Calculations on the point defect N_O in monoclinic La2AgP2O (space group C2/m) (in the growth that favours it most) with r²SCAN with HSE06 band edges yield a formation energy at the VBM for charge state 0 of 1.28 eV and a formation energy at the VBM for charge state -1 of 1.29 eV.